{"formula": "CaAuBr4", "sg": "P21/c", "xc": "r²SCAN+rVV10", "formation energy [eV per atom]": -1.17}
{"formula": "wurtzite AlN", "sg": "P63mc", "case": "Ge on Al's site next to S on N's site", "xc": "PBE0", "metastable transition level above valence band (+2/+1) [eV]": 4.29, "metastable transition level above valence band (+1/0) [eV]": 4.24}
{"formula": "tetragonal barium peroxide", "measured": "density = 5.43 g/cm³ (tetragonal)", "xc": "r²SCAN", "density [g/cm³]": 5.64, "energy above competing phases [meV/atom]": -191, "cohesive energy [eV/atom]": 4.64}
{"formula": "rhombohedral MgVC₂O₆", "sg": "R3̄", "xc": "r²SCAN+U", "remark": "without LO-TO splitting", "highest zone-center phonon [cm⁻¹]": 1456}
{"formula": "Ruddlesden-Popper strontium orthotitanate", "case": "nitrogen incorporated on the oxygen sublattice, direct coordinates 0 0.5 0, Wyckoff symbol 4c", "xc": "r²SCAN with HSE06 band edges", "remark": "further charges may be stable", "zero phonon line (electron capture at charge 0) [eV]": 1.88}
{"formula": "cubic TbNaFr₂Br₆", "sg": "Fm3̄m", "xc": "r²SCAN+rVV10 shifted to the HSE06 gap", "onset of direct absorption at 10 per μm [eV]": 5.82, "direct absorption at 589 nm [per μm]": 0.00, "efficiency of an ideal solar cell 0.5 μm thick by direct absorption [%]": 0.0}
{"formula": "Sn2SiO4", "sg": "P2", "xc": "r²SCAN+rVV10", "formation energy [eV per atom]": -2.11}
{"formula": "monoclinic oxygen monofluoride", "sg": "C2/c", "xc": "r²SCAN+rVV10", "magnetic moment [μB per atom]": 0.00}
{"formula": "Li4RhCuSn2", "sg": "P-4m2", "xc": "r²SCAN", "formation energy [eV per atom]": -0.41}
{"formula": "zinc-blende gallium arsenide", "sg": "F4̄3m", "case": "boron incorporated on the gallium sublattice next to an arsenic-site vacancy", "xc": "r²SCAN", "remark": "the host may rearrange around B_Ga–v_As(-1); B_Ga–v_As can rearrange into a lower defect; v_As can rearrange into a lower defect", "binding energy (positive if they attract) (B_Ga(0) + v_As(-1) → B_Ga–v_As(-1)) [eV]": -0.15}
{"formula": "Bi2Cu2O2SeS", "sg": "P4mm", "xc": "r²SCAN", "powder d [pm/V]": 2.25, "largest d with pump and harmonic polarised alike [pm/V]": 5.45, "Miller ratio [pm/V]": 0.002}
{"formula": "cubic Fe₂VTi", "sg": "Fm3̄m", "xc": "r²SCAN", "electrons per atom (filled shells, Ti 3d)": 3.0, "band centre from the Fermi level (filled shells, Ti 3d) [eV]": -2.16, "electrons per atom (filled shells, V 3d)": 3.9, "band centre from the Fermi level (filled shells, V 3d) [eV]": -2.35, "electrons per atom (filled shells, Fe 3d)": 6.8, "band centre from the Fermi level (filled shells, Fe 3d) [eV]": -2.64}